DFT results

We ran r²SCAN+rVV10 on WNi3P4 in C2/m and found that its theoretical density is 7.91 g/cm3, its energy above the convex hull of competing phases is 122 meV per atom, its crystal binding energy relative to isolated atoms is 5.05 eV per atom and its N(E_F) is 0.38 per eV per atom.